Simulation summary

- BaCuNpS4 [P21/m]: r²SCAN volume 22.6 Å³/atom
- La3Pt2ZnIn3 [P-62m]: r²SCAN nearest neighbours (Zn–In) 2.82 Å, nearest neighbours (Pt–In) 2.99 Å, nearest neighbours (La–Pt) 3.12 Å
- Hf4InC2Se [P-6m2]: r²SCAN interband ε2 (3 eV) 9.3, interband ε2 (5 eV) 8.6
- CsErSiS4 [P212121]: r²SCAN+rVV10 (remark: 4f levels left out) energy above hull 0.0 meV/atom, density 4.16 g/cm³; vs experiment: CsErSiS4 (orthorhombic): density 4.085 g/cm³ (from X-ray cell)
- MgAs4 [P41212]: r²SCAN bulk modulus 49 GPa
- PrMgSi2 [I41/amd]: r²SCAN absorption of a small sphere in water (400 to 700 nm) 12 μm²/μm³, absorption of a small sphere in water (700 to 1350 nm) 5.3 μm²/μm³
- In3AlN3Sb [P3m1], on the lattice of In3AlN3As: GGA-PBEsol density of states within about 0.2 eV of the Fermi level 0.103 states/eV per atom
- Cs3K2AgBi2 [R-3m]: r²SCAN+rVV10 nearest neighbours (Ag–Bi) 2.76 Å, nearest neighbours (K–Bi) 3.65 Å, nearest neighbours (Cs–Ag) 3.72 Å, nearest neighbours (Cs–K) 3.90 Å
- orthorhombic NdGaO3: HSE (remark: the highest polar mode's) TO phonon at Γ 594 cm⁻¹
- Sr2CuAu6Si [R-3m]: r²SCAN field gradient Vzz (Sr) -0.33 ×10²¹ V/m², field gradient's asymmetry (Sr) 0.14, quadrupole coupling size (Sr) 2.45 MHz, highest NQR line (Sr) 0.408 MHz, field gradient Vzz (Cu) -3.50 ×10²¹ V/m², field gradient's asymmetry (Cu) 0.01
- ScHf2ZrN4 [P2/m]: r²SCAN elastic constant (C46) 27.8 GPa
- BiAsSe [Pnma], at 600 K: r²SCAN+rVV10 median free path (heat carriers) 6.9 nm, median speed (heat carriers) 1.5 km/s, median lifetime (heat carriers) 5.6 ps
- TaTi3Sb2P2 [P3m1]: GGA-PBEsol bulk modulus 134 GPa
- NbP2 [C2/m], +2.4% uniaxial strain parallel to [010]: MS0 energy relative to the unstrained cell 6.503 meV/atom, uniaxial stress, positive in tension 5.525 GPa
- CsNaHgF6 [P312]: r²SCAN electrons per atom (filled shells, Cs 5p) 6.0, band centre from the valence band top (filled shells, Cs 5p) -4.43 eV, electrons per atom (filled shells, Hg 5d) 9.3, band centre from the valence band top (filled shells, Hg 5d) -5.42 eV, electrons per atom (filled shells, F 2p) 5.6, band centre from the valence band top (filled shells, F 2p) -1.66 eV
- Li4Sn3 (001) surface [Immm]: r²SCAN work function 2.88 eV
- SrNi5P2 [Immm]: r²SCAN field gradient Vzz (Sr) -1.01 ×10²¹ V/m², field gradient's asymmetry (Sr) 0.32, quadrupole coupling size (Sr) 7.47 MHz, highest NQR line (Sr) 1.23 MHz, field gradient Vzz (P) 2.35 ×10²¹ V/m², field gradient's asymmetry (P) 0.93
- Al2AmSe4 [Cccm]: r²SCAN+rVV10 sizes of spin moments (with spin-orbit coupling, Am) 6.52 μB, net spin moment (with spin-orbit coupling) 6.87 μB per formula unit
- Na4Cu3FeO8 [R-3m]: r²SCAN+U shifted to the HSE06 gap refractive index at long wavelengths 2.34, electronic permittivity 5.47, refractive index at 589 nm 2.67, birefringence at long wavelengths 0.347, birefringence at 589 nm 0.541, onset of direct absorption at 1 per μm 2.68 eV
- Bi2Ti3O9 [Cc]: r²SCANh net moment 0.00 μB/atom
- Ni4ZnSn [C2/m]: r²SCAN states at the Fermi level 0.62 per eV per atom
- KMgIrCl6 [P-31c]: r²SCAN+rVV10 field gradient Vzz (K) -1.52 ×10²¹ V/m², field gradient's asymmetry (K) 0.00, quadrupole coupling size (K) 2.21 MHz, highest NQR line (K) 1.10 MHz, field gradient Vzz (Mg) 0.34 ×10²¹ V/m², field gradient's asymmetry (Mg) 0.00
- NpCoGe2 [Cmcm]: r²SCAN electrons per atom (filled shells, Ge 4s) 1.3, band centre from the Fermi level (filled shells, Ge 4s) -8.94 eV, electrons per atom (filled shells, Ge 4p) 2.7, band centre from the Fermi level (filled shells, Ge 4p) -3.25 eV
- Mg8VO9 [P-3m1]: r²SCAN+U density 3.83 g/cm³, energy above competing phases 0 meV/atom